{"compound": "thallium chromium sulfide TlCrS₂", "space_group": "R3m", "method": "r²SCAN shifted to the HSE06 gap", "ordinary-ray index of refraction at a wavelength of 589 nm": 3.70, "refractive index n_c at 589 nm": 4.24}